Computed values

r2SCAN+rVV10 run on K3GaBi2 in Ibam, #72 finished: distance to the convex hull = 21 meV atom⁻¹, cohesive energy per atom = 2.25 eV atom⁻¹, ρ = 4.24 g/cc, spin-orbit-corrected formation energy per atom = -0.430 eV atom⁻¹
r2SCAN+rVV10 run on KGeH in P2_1/m, #11, for T = 300 K finished: third-order force as a percentage of the second-order force for classical thermal displacements = 23, percent of heat-carrying phonon scattering due to four-phonon processes = 11, wave-like tunneling share of κ_L in percent = 4
r2SCANh run on Li2MgGeTe4 in I-4, #82, biaxial ε_∥ = +1%, (001) plane finished: calculated band-gap energy = 1.92 eV
r²SCAN run on inverse spinel Mg2SnO4 in Imma, #74 finished: calculated band-gap energy = 3.46 eV
r2SCAN+U run on CoFeTa4O12 in Cmmm finished: unsigned on-site spin magnetic moment (Co, w/ SOC) = 2.63 Bohr magnetons, unsigned on-site spin magnetic moment (Fe, w/ SOC) = 3.48 Bohr magnetons
r²SCAN run on Hf4Mo2Ga3C3 in C2/c, #15 finished: average QTAIM atomic volume of Hf = 13.2 Å3, average QTAIM atomic volume of Mo = 14.8 Å3, average QTAIM atomic volume of Ga = 20.2 Å3, average QTAIM atomic volume of C = 11.8 Å3
r2SCAN+rVV10 run on CuNb4Te2Se6 in C2/m finished: average Bader charge of Cu = 0.53 e, average Bader charge of Nb = 1.37 e, average Bader charge of Te = -0.50 e, average Bader charge of Se = -0.84 e
r²SCAN run on Ca2MnN3 in C2/c finished: largest sphere-integrated spin magnetic moment = 1.27 Bohr magnetons, E(best non-AM order) − E(best AM order) = -9.5 meV per magnetic atom
r²SCAN run on Ti3Ge2 in P4/mbm, #127 (remark: the magnetic order is undecided) finished: net magnetic moment μ = 0.00 μB/atom
r²SCAN run on PrAlH6 in R-3m, #166 (remark: 4f levels left out) finished: distance to the convex hull = 0.0 meV atom⁻¹, ρ = 3.83 g/cc
r2SCAN with HSE06 band edges run on LiZn(CO3)(OH) in Pmn2_1, #31, Zn_Li defect finished: transition level (1+/1-) above E_v = 4.74 eV, transition level (1+/1-) below E_c = 1.19 eV
r2SCAN+rVV10 run on TlIn2UCl8 in P2/m, #10 finished: net magnetic moment μ = 0.08 μB/atom
r2SCAN+rVV10 run on ordered Hf0.5Zr0.5S3 in Pm, #6 finished: elastic stiffness constant C44 = 20.4 GPa, elastic stiffness constant C55 = 11.3 GPa, elastic stiffness constant C66 = 35.1 GPa, elastic stiffness constant C15 = -0.2 GPa, elastic stiffness constant C25 = 0.6 GPa, elastic stiffness constant C35 = 1.7 GPa
r2SCAN+rVV10 run on Ag(111) (Fm-3m)/UO2F2(0001) (R-3m) junction (remark: this method failed a lab check: work of separation) finished: work of separation (WoS) = 0.507 J m⁻²
r²SCAN run on Sc2BiP in R-3m, #166 finished: formation energy per atom = -1.23 eV atom⁻¹
r²SCAN run on hexagonal Laves phase HfAl2(10-11), terminated by a half-occupied layer of Al over 2 Al finished: shift of the outer Al atoms toward the vacuum, relative to the slab midplane = -0.21 angstrom
r²SCAN run on ordered YNi2As1.5P0.5 in P-4m2, #115 finished: elastic stiffness constant C11 = 199 GPa, elastic stiffness constant C12 = 101 GPa, elastic stiffness constant C13 = 106 GPa, elastic stiffness constant C33 = 220 GPa, elastic stiffness constant C44 = 62.9 GPa, elastic stiffness constant C66 = 42.1 GPa
r2SCAN+rVV10 with HSE06 band edges run on SiSe2 in I4/mcm, #140, As_Se defect finished: no-phonon line energy for hole trapping by the defect in charge state -1 = 1.56 eV, Franck–Condon shift for hole capture at charge -1 = 0.30 eV, average phonon energy for hole capture in charge state -1 = 45 meV, classical activation energy for non-radiative capture of a hole by the defect with charge -1 = 1.35 eV, emission maximum assuming radiative hole capture by a center of charge -1 = 1.27 eV, emission FWHM at 300 K for hole capture in charge state -1 = 0.33 eV
r2SCAN+rVV10 run on an amorphous solid of 10.0% Ga, 30.0% Ge, 60.0% Se by atoms (remark: a learned potential made the glass; this method failed its lab check; its conductivities tend to be low) finished: AF thermal conductivity at 600 K = 0.191 W/(m·K)
r²SCAN run on ZrSb in Cmcm, #63 finished: formation energy per atom = -0.81 eV atom⁻¹
r²SCAN run on IrPtCu2 in R-3m finished: average QTAIM atomic volume of Ir = 15.9 Å3, average QTAIM atomic volume of Pt = 16.2 Å3, average QTAIM atomic volume of Cu = 10.7 Å3
r²SCAN run on Hf3NbRh2 in P4/mmm, #123 finished: Hf 5d orbital occupancy per atom = 2.9, centroid of the occupied Hf 5d PDOS (E_F = 0) = -2.53 eV, Nb 4d orbital occupancy per atom = 4.4, centroid of the occupied Nb 4d PDOS (E_F = 0) = -1.60 eV, Rh 4d orbital occupancy per atom = 8.3, centroid of the occupied Rh 4d PDOS (E_F = 0) = -3.30 eV
r2SCAN+rVV10 run on Cu(100) (Fm-3m)/TaON(100) (P2_1/c) junction finished: minimum atom–atom distance between film and substrate = 2.02 angstrom, interface dipole = -0.564 eV
r2SCAN+SOC run on ordered Hg0.75Cd0.25Se in Pmn2_1, #31, free carriers (electrons) (remark: The undoped crystal's own electrons and holes change the coefficient by 10 μV/K or more up to 10¹⁸ per cm³ at 300 K, up to 10¹⁸ at 600 K and up to 10¹⁹ at 900 K, and the second set's often at heavier doping and lower temperature too. Those values hang on the gap, and on giving electrons and holes the same relaxation time. r2SCAN can close a real gap. HSE06 gives these bands a gap of 0.21 eV) finished: Seebeck coefficient (1e+18 cm⁻³ doping, 600 K) = -79 μV/K, Seebeck coefficient (1e+19 cm⁻³ doping, 600 K) = -81 μV/K